First-principles data

hexagonal GaMnNi [P6_3/mmc], transition: Curie | r2SCAN disordered spins | mean-field estimate of the Curie point from a disordered-spin calculation: 576 K